Calculated properties

Formula; Symmetry; Functional; Result
TaTiN; P3m1, No. 156; RPBE; unit cell volume (3 atoms) 39.53 Å³
CoB; Cmcm; optB88-vdW; unit cell volume (8 atoms) 62.62 Å³
Cu4CdMnSi2Se8; Pm, No. 6; PET-OMat-S+D3(BJ) (machine-learned potential); "unit cell volume 345.6 Å³; number of atoms in the cell 16"
AlB2-type titanium diboride; -; r²SCAN; "unit cell volume 25.53 Å³; number of atoms in the cell 3"